| compound | symmetry | theory | remark | result |
|---|---|---|---|---|
| Sn<sub>2</sub>Se<sub>2</sub>S | Immm | r2SCAN+rVV10 | - | unit cell volume 255.2 Å³; number of atoms in the cell 10; volume per atom 25.52 Å³ |
| KNa2AcI6 | R3 | r2SCAN+rVV10 | - | unit cell volume (hexagonal axes) 1291 Å³; number of atoms in the cell 30 |
| CuSeO<sub>3</sub> | P-1 | r2SCAN+D3(BJ) | not the ground state | unit cell volume 137.6 Å³; number of atoms in the cell 10 |
| Y<sub>2</sub>Sc<sub>3</sub>Al<sub>3</sub>N<sub>8</sub> | Pmm2 | PET-OMat-S (machine-learned potential) | - | unit cell volume 181.6 Å³; number of formula units Z 1; volume per atom 11.35 Å³ |
| Au<sub>4</sub>ZrS<sub>4</sub> | I-42m | SevenNet-0 (machine-learned potential) | - | unit cell volume (Z = 2) 443.9 Å³ |
| Ga₃AlInN₅ | P2/m | MACE-MPA-0+D3(BJ) (machine-learned potential) | - | unit cell volume (20 atoms) 197.0 Å³; volume per atom 9.850 Å³ |
| Cd<sub>3</sub>HgTe<sub>3</sub>S | Cm | PBEsol | - | unit cell volume 509.1 Å³; number of atoms in the cell 16; volume per atom 31.82 Å³ |
| Ga<sub>2</sub>Te<sub>3</sub> | Imm2 | PET-OMAD-S (machine-learned potential) | - | unit cell volume (10 atoms) 303.9 Å³ |
| ordered Ti<sub>0.8</sub>Zr<sub>0.2</sub>Te<sub>2</sub> | P-3m1 | optPBE-vdW | - | unit cell volume (15 atoms) 432.9 Å³; volume per atom 28.86 Å³ |
| AuScSnSeS<sub>2</sub> | Cmcm | r²SCAN | - | unit cell volume (24 atoms) 559.7 Å³ |
| L12 Mg<sub>3</sub>In | - | SevenNet-0 (machine-learned potential) | - | unit cell volume 91.35 Å³; number of formula units Z 1 |
| Al<sub>2</sub>GaP<sub>3</sub> | Immm | GFN1-xTB (tight binding) | - | unit cell volume 212.1 Å³; number of formula units Z 2; volume per atom 17.68 Å³ |
| Pd2Pb | Pnma | PBEsol | - | unit cell volume (12 atoms) 210.4 Å³ |
| Mo<sub>2</sub>Cr<sub>3</sub>C<sub>2</sub> | C2/m | PBEsol | - | unit cell volume (14 atoms) 143.8 Å³; volume per atom 10.27 Å³ |
| Cd2ZnSTe2 | Imm2 | r²SCAN | - | unit cell volume (Z = 2) 353.0 Å³ |
| Pb2SeTe | R-3m | PBE | - | unit cell volume (hexagonal axes) 391.0 Å³; number of formula units Z 3; volume per atom 32.58 Å³ |
| Ti<sub>2</sub>AgB<sub>2</sub> | Cmmm | PET-OMAD-S (machine-learned potential) | - | unit cell volume 116.6 Å³; number of atoms in the cell 10 |
| Mn<sub>5</sub>Sn<sub>6</sub> | Immm | PBEsol | not the ground state | unit cell volume (22 atoms) 397.6 Å³; volume per atom 18.07 Å³ |
| NiAl<sub>5</sub> | P-3m1 | r²SCAN | - | unit cell volume (6 atoms) 88.17 Å³; volume per atom 14.69 Å³ |
| RhNiAl<sub>2</sub> | P4/mmm | PBE | - | unit cell volume (4 atoms) 51.42 Å³; volume per atom 12.85 Å³ |
| RuCoNiGe<sub>6</sub> | P3m1 | PBEsol | - | unit cell volume (9 atoms) 139.2 Å³ |
| MgMn<sub>2</sub>Sb<sub>2</sub> | P-3m1 | r²SCAN | - | unit cell volume (5 atoms) 120.5 Å³ |
| Li2MgCdP2 | P-4m2 | r²SCAN | - | unit cell volume 110.1 Å³; number of formula units Z 1; volume per atom 18.35 Å³ |
| YZrSb2 | R-3m | HSE06 | - | unit cell volume (hexagonal axes, 12 atoms) 320.9 Å³ |
| Ba<sub>2</sub>Cu<sub>2</sub>CoO<sub>2</sub>Se<sub>2</sub> | I4/mmm | r²SCAN | doubtful | unit cell volume 331.9 Å³; number of atoms in the cell 18 |
| V<sub>2</sub>Ir | Fd-3m | BEEF-vdW | - | unit cell volume (24 atoms) 322.9 Å³ |
| RuSi | Pmmn | r²SCAN | - | unit cell volume 52.74 Å³; number of formula units Z 2 |
| Pd<sub>3</sub>Se<sub>4</sub> | Fd-3m | HSE12s | - | unit cell volume (Z = 8) 1151 Å³; volume per atom 20.55 Å³ |
| HfZr2CN2 | C2/m | PET-OMat-S (machine-learned potential) | - | unit cell volume 295.2 Å³; number of atoms in the cell 24 |
| Cs2TiCl6 | Fm-3m | r²SCAN | - | unit cell volume 1101 Å³; number of formula units Z 4 |
| Ca<sub>3</sub>Sc<sub>2</sub>O<sub>6</sub> | I4/mmm | HSE06 | - | unit cell volume 303.8 Å³; number of formula units Z 2 |
| HfZr3Ti3In | P3m1 | PET-MAD-S 1.6 (machine-learned potential) | - | unit cell volume (Z = 2) 332.6 Å³ |